{"compound": "orthorhombic AsGaIn4Sb4", "space_group": "Imm2", "system": "-2.4% isotropic strain within the (001) plane", "method": "GGA-PBEsol", "energy relative to the unstrained cell [meV/atom]": 7.895, "mean in-plane stress, positive in tension [GPa]": -1.690}